Simulation summary

olivine-type LiFeAsO4
functional: DFT-r2SCAN
magnetic moment: 0.00 μB per formula unit

Hf6Ir7Al16 (space group Fm-3m)
functional: DFT-r2SCAN
magnetic moment: 0.00 μB per formula unit

CoNiP (space group Pnma)
functional: DFT-r2SCAN
magnetic moment: 0.00 μB per formula unit

ellisite (Tl3AsS3) (space group R3m)
functional: DFT-r2SCAN
magnetic moment: 0.00 μB per formula unit

YHf7TaAl3 (space group P4mm)
functional: DFT-r2SCAN
remark: the magnetic order is undecided
magnetic moment: 0.69 μB per formula unit

In4SbS8 (space group Cm)
functional: DFT-PBEsol
magnetic moment: 0.00 μB per formula unit

MnPSe4 (space group P-1)
functional: vdW-DF-cx
remark: another spin order may be lower
magnetic moment: 2.14 μB per formula unit

CaCdF4 (space group R-3m)
functional: DFT-r2SCAN
magnetic moment: 0.00 μB per formula unit